Simulation summary

With r2SCAN+rVV10, we obtain for MgIn₂SiP₄ in I4̄ a shear modulus of elasticity of 36 GPa and an elastic modulus of 93 GPa.
Calculations on Hf₅Mo₃O in P4/mmm with DFT (PBEsol) yield a shear modulus of elasticity of 50 GPa and an elastic modulus of 137 GPa.
Calculations on MgMn6As4 in P-6m2 with r2SCAN meta-GGA yield a shear modulus of elasticity of 39.1 GPa, an elastic modulus of 97.8 GPa, a Poisson's ratio σ of 0.25, a density ρ of 6.00 g/cm^3, an incompressibility K of 65.7 GPa and a universal elastic anisotropy index of 0.42.
Calculations on Ho2SeS2 in C2/c with r2SCAN+rVV10 yield a shear modulus of elasticity of 28 GPa and an elastic modulus of 74 GPa.
With r2SCAN meta-GGA, we obtain for NiPt in P2/m a shear modulus of elasticity of 89.6 GPa, an elastic modulus of 237 GPa, a Poisson's ratio σ of 0.32, a density ρ of 16 g/cm^3, an incompressibility K of 220 GPa and a universal elastic anisotropy index of 0.74.
Calculations on Co₅AuS₈ in F4̄3m with r2SCAN meta-GGA yield a shear modulus of elasticity of 48.4 GPa, an elastic modulus of 128 GPa, a Poisson's ratio σ of 0.32, a density ρ of 5.69 g/cm^3, an incompressibility K of 116 GPa and a universal elastic anisotropy index of 0.00.
With r2SCAN meta-GGA, we obtain for BaLaMgSbO₆ in Pc a shear modulus of elasticity of 77 GPa and an elastic modulus of 194 GPa.
Calculations on Na₄Zn₃V₃O₁₂Cl in P4̄3n with r2SCAN meta-GGA yield a shear modulus of elasticity of 14 GPa and an elastic modulus of 37 GPa.
With r2SCAN+U, we obtain for BiNiSc₂O₆ in R3 a shear modulus of elasticity of 65.2 GPa, an elastic modulus of 172 GPa, a Poisson's ratio σ of 0.32, a density ρ of 6.18 g/cm^3, an incompressibility K of 157 GPa and a universal elastic anisotropy index of 0.11.
Calculations on Sc₆SbS₄ in Cmcm with r2SCAN meta-GGA yield a shear modulus of elasticity of 43 GPa.
With r2SCAN+rVV10, we obtain for Sr₅Ca₃Te₈ in R3̄m a shear modulus of elasticity of 24.5 GPa, an elastic modulus of 60.7 GPa, a Poisson's ratio σ of 0.24, a density ρ of 4.67 g/cm^3, an incompressibility K of 38.4 GPa and a universal elastic anisotropy index of 0.82.
With r2SCAN meta-GGA, we obtain for Pt₈Te in I4/mmm a shear modulus of elasticity of 46.1 GPa, an elastic modulus of 130 GPa, a Poisson's ratio σ of 0.41, a density ρ of 19.5 g/cm^3, an incompressibility K of 236 GPa and a universal elastic anisotropy index of 0.67.
Calculations on La3Pd4Au2 in C2/m with r2SCAN meta-GGA yield a shear modulus of elasticity of 14.0 GPa, an elastic modulus of 39.8 GPa, a Poisson's ratio σ of 0.42, a density ρ of 9.92 g/cm^3, an incompressibility K of 78.9 GPa and a universal elastic anisotropy index of 2.5.
With r2SCAN meta-GGA, we obtain for NiSi₆₄ in R3̄m a shear modulus of elasticity of 67.6 GPa, an elastic modulus of 165 GPa, a Poisson's ratio σ of 0.22, a density ρ of 2.38 g/cm^3, an incompressibility K of 97.5 GPa and a universal elastic anisotropy index of 0.22.
Calculations on Ac2PH2Cl in P-3m1 with r2SCAN meta-GGA yield a shear modulus of elasticity of 38.9 GPa, an elastic modulus of 94.6 GPa, a Poisson's ratio σ of 0.22, a density ρ of 6.77 g/cm^3, an incompressibility K of 52.5 GPa and a universal elastic anisotropy index of 0.64.
Calculations on CdIn₄As₄S in R3m with r2SCAN+rVV10 yield a shear modulus of elasticity of 26.1 GPa, an elastic modulus of 68.3 GPa, a Poisson's ratio σ of 0.31, a density ρ of 5.44 g/cm^3, an incompressibility K of 60.0 GPa and a universal elastic anisotropy index of 0.81.
Calculations on LaCu₃Si₂ in C2/m with r2SCAN meta-GGA yield a shear modulus of elasticity of 55 GPa and an elastic modulus of 142 GPa.
With r2SCAN meta-GGA, we obtain for Ca₂IrAuC in P4/mmm a shear modulus of elasticity of 45.0 GPa, an elastic modulus of 115 GPa, a Poisson's ratio σ of 0.28, a density ρ of 8.00 g/cm^3, an incompressibility K of 74.9 GPa and a universal elastic anisotropy index of 4.0.
Calculations on RbCrV2O7 in P2/c with r2SCAN+U yield a shear modulus of elasticity of 44 GPa and an elastic modulus of 109 GPa.
Calculations on SrRhGa3 in P63/mmc with r2SCAN meta-GGA yield a shear modulus of elasticity of 35.3 GPa, an elastic modulus of 91.6 GPa, a Poisson's ratio σ of 0.30, a density ρ of 6.65 g/cm^3, an incompressibility K of 74.8 GPa and a universal elastic anisotropy index of 0.37.
Calculations on Co3Fe8O14(OH)2 in Cm with r2SCAN+U yield a shear modulus of elasticity of 58 GPa and an elastic modulus of 154 GPa.
With r2SCAN meta-GGA, we obtain for Ag₆ZrF₁₂ in R3̄ a shear modulus of elasticity of 9.7 GPa, an elastic modulus of 27.6 GPa, a Poisson's ratio σ of 0.42, a density ρ of 5.51 g/cm^3, an incompressibility K of 59.0 GPa and a universal elastic anisotropy index of 0.27.
Calculations on ScRh6Si4 in P-6m2 with r2SCAN meta-GGA yield a shear modulus of elasticity of 93.0 GPa, an elastic modulus of 245 GPa, a Poisson's ratio σ of 0.32, a density ρ of 8.31 g/cm^3, an incompressibility K of 225 GPa and a universal elastic anisotropy index of 0.21.
With r2SCAN+U, we obtain for MgMnV(PO₄)₂F₂ in P1̄ a shear modulus of elasticity of 60.1 GPa, an elastic modulus of 152 GPa, a Poisson's ratio σ of 0.26, a density ρ of 3.34 g/cm^3, an incompressibility K of 100 GPa and a universal elastic anisotropy index of 1.0.